DFT results

chalcopyrite ZnSiP2 (space group I-42d) / vdW-DF3-opt2 / elastic constant C33 136 GPa / elastic constant C44 70.9 GPa / elastic constant C66 69.0 GPa
wolframite InO4Ta (space group P2/c), (001) plane strained biaxially by +0.5% / HSE06 hybrid DFT / computed electronic band gap 5.26 eV
Zr6RhTe2 (space group P-62m), dilute Mn solute / r2SCAN meta-GGA (remark: it replaces Rh; with a chemical potential of -2.0 eV for the replaced atom) / solution energy relative to the elemental solute -0.12 eV
Ag5BS4 (space group Pmmn), temperature: 300 K / r2SCAN meta-GGA / Λ_median of heat-carrying phonons 3.3 nm / median velocity of the phonons responsible for heat conduction 1.3 km s⁻¹ / median lifetime of the phonons responsible for heat conduction 2.8 ps
magnesium cadmium zinc telluride Mg2CdZn2Te5 (space group I-4m2), aluminum dopant on a magnesium site (Al_Mg), at the allowed chemical potentials that minimize its formation energy / r2SCAN+rVV10 with HSE06 band edges (remark: further charges may be stable) / defect formation enthalpy with the Fermi energy at midgap 0.11 eV
Tl2Bi8S13 (space group C2/m) / r2SCAN+rVV10 / dNN(Bi–S) 2.60 Å / dNN(Tl–S) 3.10 Å
Pd8Se2Te (space group C2/m) / r2SCAN meta-GGA / average Bader volume of Pd 16.3 Å3 / average Bader volume of Te 18.8 Å3 / average Bader volume of Se 16.2 Å3
intermetallic Pd9PtIn2 (space group P4/mmm) / r2SCAN meta-GGA / average Bader charge of Pd -0.16 e / average Bader charge of Pt -0.24 e / average Bader charge of In 0.86 e